Computed values

Calculations on an atomically thin sheet of CuSnO2 (space group P4mm) (3-layer) with rev-vdW-DF2 (remark: doubtful) yield a cleavage energy E_cl of 0.34 J m-2.
With MACE-MPA-0+D3(BJ) (machine-learned potential), we obtain for a sheet of PbSnO2 (space group P4/nmm) (1 layer) a cleavage energy E_cl of 0.43 J m-2.
Calculations on an atomically thin sheet of TiSnS2Se2 (space group P2/m) (1-layer) with optB88-vdW (remark: doubtful: it includes the strain energy of another functional's geometry) yield a cleavage energy E_cl of 0.35 J m-2.
With PET-MAD-S 1.6+D3(BJ) (machine-learned potential), we obtain for an atomically thin sheet of Sb2Te3 (space group R-3m) (2-layer) a cleavage energy E_cl of 0.37 J m-2.